Crystal  Symmetry  Case  Theory  Remark  Result
Mn2CrGeS6  R3  at 300 K  r2SCAN  metallic, and in good metals electrons carry most of the heat; the lattice part leaves out scattering by electrons, so may be too high  lattice thermal conductivity (a) 3.3 W/(m K); lattice thermal conductivity (b) 3.3 W/(m K); lattice thermal conductivity (c) 3.3 W/(m K)
monoclinic K2CdP2O7  No. 15  absolute temperature 300 K  r2SCAN  -  lattice thermal conductivity (c) 1.4 W/(m K)
monoclinic Sr2Cu(PO4)2  No. 12  absolute temperature 600 K  r2SCAN  -  lattice thermal conductivity 1.6 W/(m K); isotopically pure lattice thermal conductivity 1.6 W/(m K); lattice thermal conductivity in 100 nm grains 1.5 W/(m K); lattice thermal diffusivity 0.63 mm²/s; isochoric heat capacity 2.57 MJ/(m³ K); heat capacity weighted anharmonic linewidth percent of frequency 5.8
ScCl3  R-3  at 300 K  r2SCAN+rVV10  -  lattice thermal conductivity 2.7 W/(m K); isotopically pure lattice thermal conductivity 2.7 W/(m K); lattice thermal conductivity in 100 nm grains 2.1 W/(m K); lattice thermal diffusivity 1.8 mm²/s; isochoric heat capacity 1.49 MJ/(m³ K); heat capacity weighted anharmonic linewidth percent of frequency 2.3